Simulation summary

Within r²SCAN, SnIrO4 [Cmmm] is found to have a volume of the unit cell of 137.6 Å³ and a number of formula units Z of 2. Within SOGGA, rhombohedral Zn$_3$CdS$_3$Se [R3m, No. 160] is found to have a unit-cell volume (hexagonal axes) of 505.9 Å³, a number of atoms in the cell of 24 and a volume per atom of 21.08 Å³. CaRu4P4 [Cmmm] was studied in r2SCAN+rVV10, where its unit cell volume equals 301.3 Å³ and its number of atoms in the cell equals 18. Within MACE-MPA-0 (machine-learned potential), MgInAlO4 [Imma] is found to have a cell volume V of 321.6 Å³ and a number of atoms in the cell of 28. Within r2SCAN+rVV10, orthorhombic IrBa$_2$O$_3$ [Immm, No. 71] is found to have a unit cell volume (12 atoms) of 206.5 Å³ and a volume per atom of 17.21 Å³. Within r2SCANh, orthorhombic WZn$_3$N$_4$ [Pmn2$_1$, No. 31] is found to have a volume of the unit cell of 194.4 Å³ and a number of atoms in the cell of 16. Within PET-OMat-S (machine-learned potential), RuTiSi4 [R-3m] is found to have a volume of the unit cell (hexagonal axes, Z = 3) of 280.9 Å³. Sn3Ge4C3 [Cm] was studied in PBEsol, where its cell volume equals 353.8 Å³ and its number of formula units Z equals 2. Within PBEsol, tetragonal Al$_2$Co$_3$Zr [P4/mmm, No. 123] is found to have a conventional cell volume of 75.81 Å³ and a number of atoms in the cell of 6. Within r2SCAN+rVV10, tetragonal BiW$_2$Nb$_4$Na [P4/nmm, No. 129] is found to have a unit cell volume of 319.5 Å³ and a number of atoms in the cell of 16. triclinic Al$_4$Zn$_4$Cd$_3$Se$_{12}$ [P1, No. 1] was studied in r2SCANh, where its cell volume (23 atoms) equals 582.6 Å³. Within r²SCAN, tetragonal CoMgC [P4$_2$/mmc, No. 131] is found to have a volume of the conventional unit cell (Z = 2) of 73.20 Å³ and a volume per atom of 12.20 Å³. Within r²SCAN, Ag3BeF5 [I4/mcm] is found to have a volume of the unit cell of 449.3 Å³ and a number of formula units Z of 4. tetragonal ScYN$_2$ [P$\bar{4}$m2, No. 115] was studied in PBEsol, where its cell volume (Z = 1) equals 63.78 Å³. Ba(BF4)F [Pmn21] was studied in r²SCAN, where its cell volume V (14 atoms) equals 190.0 Å³. Within r2SCAN+D3(BJ), monoclinic Mo$_2$Se$_3$Te [P2/m, No. 10] is found to have a volume of the conventional unit cell of 260.5 Å³, a number of formula units Z of 2 and a volume per atom of 21.71 Å³. Within r²SCAN, hexagonal Ga$_3$La$_7$ [P6$_3$mc, No. 186] is found to have a volume of the conventional unit cell of 656.6 Å³ and a number of formula units Z of 2. Within r2SCAN+rVV10, Cs2Cd3SnSe6 [C2/c] is found to have a volume of the conventional unit cell of 3180 Å³ and a number of formula units Z of 8. SrAuGa6 [P4/mmm] was studied in r²SCAN, where its unit-cell volume equals 161.1 Å³, its number of formula units Z equals 1 and its volume per atom equals 20.14 Å³. Cu2Sb-type MnAlGe [P4/nmm] was studied in PBEsol, where its cell volume (6 atoms) equals 86.34 Å³. triclinic Os$_2$Ru$_2$GeSn$_3$ [P1, No. 1] was studied in PBE, where its cell volume V (8 atoms) equals 139.2 Å³. tetragonal GaInMg$_5$ [P4/mmm, No. 123] was studied in SCAN+rVV10, where its conventional cell volume (Z = 1) equals 153.9 Å³. tetragonal Hg$_3$MgS$_4$ [I$\bar{4}$2m, No. 121] was studied in r²SCAN, where its unit cell volume equals 401.1 Å³, its number of formula units Z equals 2 and its volume per atom equals 25.07 Å³. Within r2SCAN+rVV10, trigonal PtSn$_2$Te$_6$ [P$\bar{3}$m1, No. 164] is found to have a unit cell volume (Z = 1) of 267.3 Å³.